Simulation summary

## Pd5Cd (P2/m)
PET-OMAD-S (machine-learned potential) results
unit-cell volume: 90.83 Å³
number of formula units Z: 1
volume per atom: 15.14 Å³

## Ca2Eu2In2N (I41/amd)
DFT-r2SCAN results
unit-cell volume: 725.2 Å³
number of formula units Z: 4

## Mg2La2Sb2N (I4/mmm)
PET-OMAD-S (machine-learned potential) results
unit-cell volume: 326.8 Å³
number of formula units Z: 2

## PdPtFe6 (P-6m2)
EAM (force field) results
unit-cell volume: 97.54 Å³
number of atoms in the cell: 8
volume per atom: 12.19 Å³